Crystal  Symmetry  Method  Result
ordered Cs0.5Li0.5HgBr3  P-1, no. 2  r²SCAN+rVV10  cell volume V 301.9 Å³; number of atoms in the cell 10
Fe1 Mg2 Pt3  P4/mmm, no. 123  hybrid DFT (HSE06)  unit cell volume (Z = 1) 90.99 Å³
bct Sn  I4/mmm  GFN1-xTB (tight binding)  unit cell volume 39.60 Å³; number of atoms in the cell 2
Ag3Fe2O5  C2/m  r²SCAN+U  cell volume 520.4 Å³; number of atoms in the cell 40
Bi1 Sb5 Se1 Te8  Cm, no. 8  r²SCAN+D3(BJ)  conventional cell volume (30 atoms) 983.1 Å³
Co8 La1 Y3  R3m, no. 160  DFT (r2SCAN)  volume of the conventional unit cell (hexagonal axes) 567.4 Å³; number of atoms in the cell 36
Cs2 I4 In1 Tl1  P2/m, no. 10  DFT (PBE)  cell volume (8 atoms) 417.3 Å³; volume per atom 52.16 Å³
CrAs2Se6  R3  rev-vdW-DF2  unit-cell volume (hexagonal axes, 27 atoms) 697.6 Å³
Cd2 O1 S1  I-42d, no. 122  hybrid DFT (HSE06)  volume of the conventional unit cell 325.2 Å³; number of atoms in the cell 16; volume per atom 20.32 Å³
As2 Pd2 Sr1  I4/mmm, no. 139  DFT (PBE)  unit cell volume (Z = 2) 204.2 Å³
FeSi2  P42/mnm  PBE0  cell volume V 84.92 Å³; number of formula units Z 2; volume per atom 14.15 Å³
Ge1 Sn1  P-6m2, no. 187  PET-OMat-S (machine-learned potential)  unit cell volume 120.2 Å³; number of formula units Z 2
Ru3 Sn2  R-3m, no. 166  PET-OMat-S (machine-learned potential)  unit cell volume (hexagonal axes, 30 atoms) 538.9 Å³
F1 Ga1 K2 O2  P-3m1, no. 164  hybrid DFT (HSE06)  volume of the unit cell 81.20 Å³; number of atoms in the cell 6
VNb  P4/nmm  DFT (LDA)  unit cell volume 60.11 Å³; number of atoms in the cell 4
Ca3 Cd1 S4  Pmmm, no. 47  r²SCAN+rVV10  cell volume 177.1 Å³; number of formula units Z 1
Au1 Co1 Pd1 Sn2  P3m1, no. 156  BLYP  conventional cell volume 100.6 Å³; number of atoms in the cell 5; volume per atom 20.12 Å³
H8 K2 Zn3  Pc, no. 7  DFT (r2SCAN)  conventional cell volume 379.9 Å³; number of formula units Z 2
Cl2 Cu1 Fe1 I2  C2, no. 5  r²SCAN+U+rVV10  volume of the unit cell (12 atoms) 362.9 Å³
S2 Sr1  C2/c, no. 15  DFT (PBEsol)  volume of the conventional unit cell (Z = 4) 295.5 Å³; volume per atom 24.62 Å³
Ag3 Co3 W2  Amm2, no. 38  MS1  cell volume (16 atoms) 225.7 Å³; volume per atom 14.11 Å³
Br4 Cd2 F2 Zn1  Immm, no. 71  DFT (PBEsol)  cell volume V (Z = 2) 486.4 Å³
ordered Hg0.75Zn0.25S  R3m, no. 160  vdW-DF-cx  volume of the unit cell (hexagonal axes, 24 atoms) 580.1 Å³
Al2 K1 Mg1 P3  Ama2, no. 40  DFT (r2SCAN)  volume of the conventional unit cell 655.8 Å³; number of atoms in the cell 28
face-centered cubic Ir  -  DFT (PBEsol)  cell volume V (4 atoms) 56.36 Å³; volume per atom 14.09 Å³
Cu2 Pt1  Fd-3m, no. 227  DFT (r2SCAN)  unit-cell volume 302.4 Å³; number of formula units Z 8
O3 Rb1 V1  Pbcm, no. 57  r²SCAN+rVV10  volume of the conventional unit cell (Z = 4) 332.8 Å³
ScYN2  P4/mmm  DFT (PBE)  volume of the unit cell (Z = 1) 52.89 Å³
Fe2Co3Pt  Cmmm  EAM (force field)  cell volume V 137.2 Å³; number of atoms in the cell 12; volume per atom 11.43 Å³
AlIn3PAsSb2  Cm  DFT (PBEsol)  cell volume 464.5 Å³; number of formula units Z 2
C1 Ge3 Si2  Imm2, no. 44  DFT (LDA)  volume of the unit cell (Z = 2) 205.3 Å³; volume per atom 17.11 Å³
Li1 S2 Y1  P4/mmm, no. 123  vdW-DF3-opt1  unit-cell volume (Z = 1) 79.13 Å³